Computed values

crystal	symmetry	system	theory	surface energy [J/m²]
SrScSn2Si2 (010) surface	Amm2	film thickness 6.4 Å	PET-OMAD-S (machine-learned potential)	0.73